Computed values

Task: estimate the DFT-LDA result for KNaMg2As2 (#99).
Answer: cell volume 141.4 Å³ and number of atoms in the cell 6

Task: estimate the DFT-LDA result for LaN (Fm-3m).
Answer: volume of the conventional unit cell (Z = 4) 142.0 Å³ and volume per atom 17.74 Å³

Task: estimate the DFT-LDA result for SrNb2O6 (C2/m).
Answer: unit cell volume (18 atoms) 254.5 Å³

Q: What does hybrid DFT (HSE06) give for HfTaNbIr (#216)?
A: The cell volume (Z = 4) is 275.0 Å³ and the volume per atom is 17.19 Å³.